Simulation summary

formula & space group & theory & remark & ΔE for H$_{2}$ release [eV per molecule] \\
\hline
cerium nickel bismuth hydride CeNiBiH$_{2}$ & P6$_{3}$/mmc, no. 194 & DFT (r2SCAN) & the crystal is unstable & 0.43 \\